Simulation summary

Calculations on Na2AgNpSe4 (space group P2/m) with r2SCAN meta-GGA yield a plasma frequency of 1.24 eV, a rms Fermi velocity of 2.07 ×10⁵ m/s, a resistivity times mean free path of 73.0 ×10⁻¹⁶ Ω m², a lowest plasma frequency of 0.82 eV, a highest plasma frequency of 1.56 eV and a resistivity times mean free path along best axis of 48.2 ×10⁻¹⁶ Ω m².
Calculations on V6AuAl5 (space group Immm) with r2SCAN meta-GGA yield a plasma frequency of 2.76 eV, a rms Fermi velocity of 4.13 ×10⁵ m/s, a resistivity times mean free path of 28.0 ×10⁻¹⁶ Ω m², a lowest plasma frequency of 2.22 eV, a highest plasma frequency of 3.51 eV and a resistivity times mean free path along best axis of 18.2 ×10⁻¹⁶ Ω m².
Calculations on Pd9PtAg2 (space group P4/mmm) with r2SCAN meta-GGA yield a plasma frequency of 5.22 eV, a rms Fermi velocity of 3.75 ×10⁵ m/s, a resistivity times mean free path of 8.83 ×10⁻¹⁶ Ω m², a lowest plasma frequency of 5.13 eV, a highest plasma frequency of 5.27 eV and a resistivity times mean free path along best axis of 8.77 ×10⁻¹⁶ Ω m².
With r2SCAN meta-GGA, we obtain for MgAg2Ga6 (space group P21/c) a plasma frequency of 5.31 eV, a rms Fermi velocity of 8.14 ×10⁵ m/s, a resistivity times mean free path of 15.4 ×10⁻¹⁶ Ω m², a lowest plasma frequency of 4.59 eV, a highest plasma frequency of 6.15 eV and a resistivity times mean free path along best axis of 12.3 ×10⁻¹⁶ Ω m².
Calculations on ZrRu6Ga5 (space group Cmmm) with r2SCAN meta-GGA yield a plasma frequency of 4.34 eV, a rms Fermi velocity of 3.55 ×10⁵ m/s, a resistivity times mean free path of 10.8 ×10⁻¹⁶ Ω m², a lowest plasma frequency of 3.84 eV, a highest plasma frequency of 4.65 eV and a resistivity times mean free path along best axis of 9.70 ×10⁻¹⁶ Ω m².
With r2SCAN meta-GGA, we obtain for Ti3Al2Sn (space group Cmmm) a plasma frequency of 3.45 eV, a rms Fermi velocity of 3.81 ×10⁵ m/s, a resistivity times mean free path of 17.0 ×10⁻¹⁶ Ω m², a lowest plasma frequency of 2.70 eV, a highest plasma frequency of 3.88 eV and a resistivity times mean free path along best axis of 13.4 ×10⁻¹⁶ Ω m².
With r2SCAN meta-GGA, we obtain for Sc2Rh5AuB2 (space group P4/mbm) a plasma frequency of 3.84 eV, a rms Fermi velocity of 4.22 ×10⁵ m/s, a resistivity times mean free path of 14.8 ×10⁻¹⁶ Ω m², a lowest plasma frequency of 2.25 eV, a highest plasma frequency of 5.84 eV and a resistivity times mean free path along best axis of 6.47 ×10⁻¹⁶ Ω m².
Calculations on TiNbRhIr (space group I-4m2) with r2SCAN meta-GGA yield a plasma frequency of 5.32 eV, a rms Fermi velocity of 4.25 ×10⁵ m/s, a resistivity times mean free path of 8.00 ×10⁻¹⁶ Ω m², a lowest plasma frequency of 4.97 eV, a highest plasma frequency of 5.49 eV and a resistivity times mean free path along best axis of 7.54 ×10⁻¹⁶ Ω m².
Calculations on Ti3CoPd2 (space group P4/mmm) with r2SCAN meta-GGA yield a plasma frequency of 4.03 eV, a rms Fermi velocity of 3.37 ×10⁵ m/s, a resistivity times mean free path of 11.0 ×10⁻¹⁶ Ω m², a lowest plasma frequency of 2.71 eV, a highest plasma frequency of 4.56 eV and a resistivity times mean free path along best axis of 8.68 ×10⁻¹⁶ Ω m².
With r2SCAN meta-GGA, we obtain for Sc2ZrPd3 (space group Cmmm) a plasma frequency of 5.39 eV, a rms Fermi velocity of 4.97 ×10⁵ m/s, a resistivity times mean free path of 8.99 ×10⁻¹⁶ Ω m², a lowest plasma frequency of 4.87 eV, a highest plasma frequency of 5.65 eV and a resistivity times mean free path along best axis of 8.15 ×10⁻¹⁶ Ω m².
With r2SCAN meta-GGA, we obtain for Sc11Mg9Co4 (space group Cmmm) a plasma frequency of 2.53 eV, a rms Fermi velocity of 2.73 ×10⁵ m/s, a resistivity times mean free path of 23.4 ×10⁻¹⁶ Ω m², a lowest plasma frequency of 2.27 eV, a highest plasma frequency of 2.94 eV and a resistivity times mean free path along best axis of 17.8 ×10⁻¹⁶ Ω m².
With r2SCAN meta-GGA, we obtain for MgRh6Sb4 (space group P-6m2) a plasma frequency of 3.01 eV, a rms Fermi velocity of 3.66 ×10⁵ m/s, a resistivity times mean free path of 23.2 ×10⁻¹⁶ Ω m², a lowest plasma frequency of 2.85 eV, a highest plasma frequency of 3.30 eV and a resistivity times mean free path along best axis of 19.5 ×10⁻¹⁶ Ω m².
Calculations on Ca2Al2Ge3 (space group C2/m) with r2SCAN meta-GGA yield a plasma frequency of 2.38 eV, a rms Fermi velocity of 3.96 ×10⁵ m/s, a resistivity times mean free path of 36.6 ×10⁻¹⁶ Ω m², a lowest plasma frequency of 1.75 eV, a highest plasma frequency of 3.02 eV and a resistivity times mean free path along best axis of 23.0 ×10⁻¹⁶ Ω m².
With r2SCAN meta-GGA, we obtain for Cr3Ga (space group Fm-3m) a plasma frequency of 1.69 eV, a rms Fermi velocity of 3.14 ×10⁵ m/s, a resistivity times mean free path of 58.7 ×10⁻¹⁶ Ω m² and a spin polarisation of current of -24 %.
With r2SCAN meta-GGA, we obtain for SnNb3S6 (space group P6322) a plasma frequency of 2.25 eV, a rms Fermi velocity of 3.78 ×10⁵ m/s, a resistivity times mean free path of 37.1 ×10⁻¹⁶ Ω m², a lowest plasma frequency of 0.70 eV, a highest plasma frequency of 2.72 eV and a resistivity times mean free path along best axis of 25.7 ×10⁻¹⁶ Ω m².
Calculations on CaPd8Pt4 (space group I4/mmm) with r2SCAN meta-GGA yield a plasma frequency of 3.75 eV, a rms Fermi velocity of 2.80 ×10⁵ m/s, a resistivity times mean free path of 11.3 ×10⁻¹⁶ Ω m², a lowest plasma frequency of 3.26 eV, a highest plasma frequency of 4.57 eV and a resistivity times mean free path along best axis of 7.74 ×10⁻¹⁶ Ω m².
Calculations on Ca2NiIr3As4 (space group P-4m2) with r2SCAN meta-GGA yield a plasma frequency of 3.83 eV, a rms Fermi velocity of 4.91 ×10⁵ m/s, a resistivity times mean free path of 17.2 ×10⁻¹⁶ Ω m², a lowest plasma frequency of 2.07 eV, a highest plasma frequency of 4.46 eV and a resistivity times mean free path along best axis of 12.8 ×10⁻¹⁶ Ω m².
With r2SCAN meta-GGA, we obtain for TiPd (space group P4/mmm) a plasma frequency of 5.36 eV, a rms Fermi velocity of 4.53 ×10⁵ m/s, a resistivity times mean free path of 8.08 ×10⁻¹⁶ Ω m², a lowest plasma frequency of 5.02 eV, a highest plasma frequency of 5.99 eV and a resistivity times mean free path along best axis of 6.87 ×10⁻¹⁶ Ω m².
Calculations on La2Rh3PtAs4 (space group P-4m2) with r2SCAN meta-GGA yield a plasma frequency of 3.18 eV, a rms Fermi velocity of 3.66 ×10⁵ m/s, a resistivity times mean free path of 19.9 ×10⁻¹⁶ Ω m², a lowest plasma frequency of 2.06 eV, a highest plasma frequency of 3.61 eV and a resistivity times mean free path along best axis of 15.6 ×10⁻¹⁶ Ω m².
Calculations on AgAu6Ge (space group P4/mmm) with r2SCAN meta-GGA yield a plasma frequency of 5.73 eV, a rms Fermi velocity of 8.56 ×10⁵ m/s, a resistivity times mean free path of 13.4 ×10⁻¹⁶ Ω m², a lowest plasma frequency of 5.71 eV, a highest plasma frequency of 5.77 eV and a resistivity times mean free path along best axis of 13.4 ×10⁻¹⁶ Ω m².
Calculations on Nb5Te8 (space group C2/m) with r²SCAN+rVV10 yield a plasma frequency of 1.61 eV, a rms Fermi velocity of 2.80 ×10⁵ m/s, a resistivity times mean free path of 57.3 ×10⁻¹⁶ Ω m², a lowest plasma frequency of 1.23 eV, a highest plasma frequency of 2.16 eV and a resistivity times mean free path along best axis of 32.9 ×10⁻¹⁶ Ω m².
Calculations on La2MnAgC (space group P4/mmm) with r2SCAN meta-GGA yield a plasma frequency of 2.81 eV, a rms Fermi velocity of 3.18 ×10⁵ m/s, a resistivity times mean free path of 22.7 ×10⁻¹⁶ Ω m², a lowest plasma frequency of 2.15 eV, a highest plasma frequency of 3.09 eV and a resistivity times mean free path along best axis of 18.8 ×10⁻¹⁶ Ω m².
Calculations on V4Cr3Al (space group P4/mmm) with r2SCAN meta-GGA yield a plasma frequency of 3.50 eV, a rms Fermi velocity of 2.80 ×10⁵ m/s, a resistivity times mean free path of 11.9 ×10⁻¹⁶ Ω m², a lowest plasma frequency of 3.41 eV, a highest plasma frequency of 3.67 eV and a resistivity times mean free path along best axis of 11.1 ×10⁻¹⁶ Ω m².
With r2SCAN meta-GGA, we obtain for Sc2IrGe2 (space group P4/mbm) a plasma frequency of 3.37 eV, a rms Fermi velocity of 3.78 ×10⁵ m/s, a resistivity times mean free path of 17.0 ×10⁻¹⁶ Ω m², a lowest plasma frequency of 3.02 eV, a highest plasma frequency of 3.98 eV and a resistivity times mean free path along best axis of 12.1 ×10⁻¹⁶ Ω m².
Calculations on HfCo4Rh (space group F-43m) with r2SCAN meta-GGA yield a plasma frequency of 3.34 eV, a rms Fermi velocity of 2.86 ×10⁵ m/s, a resistivity times mean free path of 16.5 ×10⁻¹⁶ Ω m² and a spin polarisation of current of 62 %.
With r2SCAN meta-GGA, we obtain for ZrAg3In (space group Cmcm) a plasma frequency of 3.86 eV, a rms Fermi velocity of 5.73 ×10⁵ m/s, a resistivity times mean free path of 20.7 ×10⁻¹⁶ Ω m², a lowest plasma frequency of 2.89 eV, a highest plasma frequency of 4.63 eV and a resistivity times mean free path along best axis of 14.8 ×10⁻¹⁶ Ω m².
With r2SCAN meta-GGA, we obtain for Ag3Sb (space group Pmm2) a plasma frequency of 6.15 eV, a rms Fermi velocity of 10.2 ×10⁵ m/s, a resistivity times mean free path of 13.8 ×10⁻¹⁶ Ω m², a lowest plasma frequency of 5.47 eV, a highest plasma frequency of 6.76 eV and a resistivity times mean free path along best axis of 11.6 ×10⁻¹⁶ Ω m².
Calculations on MnFe2Pt5 (space group Cmmm) with r2SCAN meta-GGA yield a plasma frequency of 2.49 eV, a rms Fermi velocity of 2.57 ×10⁵ m/s, a resistivity times mean free path of 22.7 ×10⁻¹⁶ Ω m², a lowest plasma frequency of 2.08 eV, a highest plasma frequency of 3.04 eV and a resistivity times mean free path along best axis of 16.0 ×10⁻¹⁶ Ω m².
With r2SCAN meta-GGA, we obtain for SrIr4SnP2 (space group P4/mmm) a plasma frequency of 3.53 eV, a rms Fermi velocity of 5.35 ×10⁵ m/s, a resistivity times mean free path of 22.3 ×10⁻¹⁶ Ω m², a lowest plasma frequency of 2.45 eV, a highest plasma frequency of 3.95 eV and a resistivity times mean free path along best axis of 18.4 ×10⁻¹⁶ Ω m².
With r2SCAN meta-GGA, we obtain for ZrTi3Ni2 (space group C2/m) a plasma frequency of 2.05 eV, a rms Fermi velocity of 1.75 ×10⁵ m/s, a resistivity times mean free path of 22.2 ×10⁻¹⁶ Ω m², a lowest plasma frequency of 1.90 eV, a highest plasma frequency of 2.31 eV and a resistivity times mean free path along best axis of 18.0 ×10⁻¹⁶ Ω m².
Calculations on Nb4GeB (space group P4/mcc) with r2SCAN meta-GGA yield a plasma frequency of 3.45 eV, a rms Fermi velocity of 4.05 ×10⁵ m/s, a resistivity times mean free path of 17.4 ×10⁻¹⁶ Ω m², a lowest plasma frequency of 3.10 eV, a highest plasma frequency of 4.05 eV and a resistivity times mean free path along best axis of 12.9 ×10⁻¹⁶ Ω m².
Calculations on CaAu6 (space group C2/c) with r2SCAN meta-GGA yield a plasma frequency of 4.84 eV, a rms Fermi velocity of 7.55 ×10⁵ m/s, a resistivity times mean free path of 17.4 ×10⁻¹⁶ Ω m², a lowest plasma frequency of 4.40 eV, a highest plasma frequency of 5.58 eV and a resistivity times mean free path along best axis of 13.9 ×10⁻¹⁶ Ω m².